Computed values

Q: What does r²SCAN+rVV10 give for triclinic Sr₁₃Pd₂ in P-1, #2?
A: The unit cell volume (Z = 1) is 734.7 Å³.